DFT results

## SnIr<sub>2</sub>Si (Pmmn)
r2SCAN results
tin electric field gradient (V<sub>zz</sub>): 9.05 ×10²¹ V/m²
η<sub>Q</sub>(Sn): 0.99
silicon electric field gradient (V<sub>zz</sub>): 2.55 ×10²¹ V/m²
η<sub>Q</sub>(Si): 0.31

## Zr3NiPt2Zn3 (P-62m)
r2SCAN results
zirconium electric field gradient (V<sub>zz</sub>): -3.85 ×10²¹ V/m²
η<sub>Q</sub>(Zr): 0.88
magnitude of C<sub>Q</sub>(Zr): 16.4 MHz
highest-frequency Zr NQR line: 4.42 MHz
nickel electric field gradient (V<sub>zz</sub>): 1.11 ×10²¹ V/m²
η<sub>Q</sub>(Ni): 0.00

## Ba7TiN6 (Pbcn)
r2SCAN results
titanium electric field gradient (V<sub>zz</sub>): 2.15 ×10²¹ V/m²
η<sub>Q</sub>(Ti): 0.20
magnitude of C<sub>Q</sub>(Ti): 12.8 MHz
highest-frequency Ti NQR line: 2.74 MHz

## WMn<sub>2</sub>Ge (I4/mmm)
r2SCAN results
manganese electric field gradient (V<sub>zz</sub>): -0.32 ×10²¹ V/m²
η<sub>Q</sub>(Mn): 0.00
magnitude of C<sub>Q</sub>(Mn): 2.55 MHz
highest-frequency Mn NQR line: 0.765 MHz
tungsten electric field gradient (V<sub>zz</sub>): -27.5 ×10²¹ V/m²
η<sub>Q</sub>(W): 0.00

## Y2Ni3ZnSn4 (P-4m2)
r2SCAN results
yttrium electric field gradient (V<sub>zz</sub>): 3.37 ×10²¹ V/m²
η<sub>Q</sub>(Y): 0.29
zinc electric field gradient (V<sub>zz</sub>): -1.37 ×10²¹ V/m²
η<sub>Q</sub>(Zn): 0.00
magnitude of C<sub>Q</sub>(Zn): 4.05 MHz
highest-frequency Zn NQR line: 1.21 MHz

## SrH<sub>4</sub>S<sub>3</sub> (Pmc2<sub>1</sub>)
r2SCAN+rVV10 results
strontium electric field gradient (V<sub>zz</sub>): 2.80 ×10²¹ V/m²
η<sub>Q</sub>(Sr): 0.83
magnitude of C<sub>Q</sub>(Sr): 20.6 MHz
highest-frequency Sr NQR line: 3.24 MHz

## TiCo3H (Pm-3m)
r2SCAN results
titanium electric field gradient (V<sub>zz</sub>): 0.00 ×10²¹ V/m²
cobalt electric field gradient (V<sub>zz</sub>): -1.07 ×10²¹ V/m²
η<sub>Q</sub>(Co): 0.00
magnitude of C<sub>Q</sub>(Co): 10.9 MHz
highest-frequency Co NQR line: 2.34 MHz
hydrogen electric field gradient (V<sub>zz</sub>): 0.00 ×10²¹ V/m²

## AlInY<sub>2</sub> (Amm2)
r2SCAN results
indium electric field gradient (V<sub>zz</sub>): 4.11 ×10²¹ V/m²
η<sub>Q</sub>(In): 0.90
magnitude of C<sub>Q</sub>(In): 76.7 MHz
highest-frequency In NQR line: 11.9 MHz
aluminum electric field gradient (V<sub>zz</sub>): 0.92 ×10²¹ V/m²
η<sub>Q</sub>(Al): 0.45